Simulation summary

Task: estimate the r2SCAN result for Mg5CaSe6 (C2/m, No. 12) (300 K).
Answer: phonon thermal conductivity 3.6 W/m-K, phonon thermal conductivity of the isotopically pure crystal 3.6 W/m-K, phonon thermal conductivity κ_ph in grains of size 100 nm 2.5 W/m-K, thermal diffusivity due to phonons 1.9 mm²/s, C_V 1.83 MJ/(m³ K) and C_v-weighted anharmonic phonon linewidth as % of frequency 3.7

Task: estimate the r2SCAN+rVV10 result for SiAsSe (Pnna, No. 52) (300 K).
Answer: lattice thermal conductivity along the a axis 8.2 W/m-K, κ_L along b 8.7 W/m-K and lattice thermal conductivity along the c axis 1.1 W/m-K